Calculated properties

HSE06 hybrid DFT run on Li3AcAs2 in C2/m finished: unit-cell volume (12 atoms) = 244.0 Å³
mBEEF run on LiLaO2 in P4/nmm, No. 129 finished: unit-cell volume (8 atoms) = 114.1 Å³
r2SCAN meta-GGA run on SrTcSbF in P4/nmm finished: unit-cell volume (8 atoms) = 166.6 Å³
TPSS run on PdNiCuGa in I-4m2, No. 119 finished: unit-cell volume (8 atoms) = 101.0 Å³
r2SCAN meta-GGA run on Na3BaCa2P2Sb in Amm2, No. 38 finished: unit-cell volume = 477.6 Å³, number of formula units Z = 2
r2SCAN meta-GGA run on PrPdIn2 in I4mm, No. 107 finished: unit-cell volume (80 atoms) = 1855 Å³
GGA-PBEsol run on LuAgO in P4/nmm, No. 129 finished: unit-cell volume (6 atoms) = 101.6 Å³
PET-MAD-S 1.6 (machine-learned potential) run on AuSnSb in P213, No. 198 finished: unit-cell volume = 299.2 Å³, number of atoms in the cell = 12